DFT results

tetragonal YMgGa3 in I-4m2
functional: r²SCAN
states at the Fermi level per eV per atom of its element (Y 4d): 1.00
states at the Fermi level per eV per atom of its element (Ga 4s): 0.13
states at the Fermi level per eV per atom of its element (Ga 4p): 0.28

Sc6Ni2Al in Immm
functional: r²SCAN
states at the Fermi level per eV per atom of its element (Sc 3d): 0.82
states at the Fermi level per eV per atom of its element (Ni 3d): 0.32
states at the Fermi level per eV per atom of its element (Al 3p): 0.18

triclinic LiNb2OTe4Cl10 in P1
functional: r2SCAN+rVV10
states at the Fermi level per eV per atom of its element (Nb 4d): 0.94
states at the Fermi level per eV per atom of its element (O 2p): 0.004
states at the Fermi level per eV per atom of its element (Te 5s): 0.003
states at the Fermi level per eV per atom of its element (Te 5p): 0.35
states at the Fermi level per eV per atom of its element (Cl 3p): 0.061

VWMnCo9 in R3m
functional: r²SCAN
states at the Fermi level per eV per atom of its element (V 3d): 0.34
states at the Fermi level per eV per atom of its element (W 5d): 0.48
states at the Fermi level per eV per atom of its element (Mn 3d): 0.35
states at the Fermi level per eV per atom of its element (Co 3d): 0.76